First-principles data

crystal, space group, case, method, result
orthorhombic TaIrSe4, Pmn2_1, -, r2SCAN+rVV10, "electrons per atom (filled shells, Ir 5d) 7.6; band centre from the valence band top (filled shells, Ir 5d) -3.42 eV; electrons per atom (filled shells, Ta 5d) 3.8; electrons per atom (filled shells, Se 4p) 4.3; band centre from the valence band top (filled shells, Se 4p) -3.42 eV"
triclinic Nb2O5, P1, -, DFT-r2SCAN, "electrons per atom (filled shells, Nb 4d) 2.5; band centre from the valence band top (filled shells, Nb 4d) -3.85 eV; electrons per atom (filled shells, O 2p) 4.8; band centre from the valence band top (filled shells, O 2p) -2.63 eV"
orthorhombic CaIn2O4, Cmcm, "neutral calcium monovacancy (V_Ca), 28-atom supercell", TASK, net spin moment of the cell 2 μB; largest spin moment on one atom 0.548 μB
HgZnS2, Pna21, -, DFT-r2SCAN, static permittivity 13.3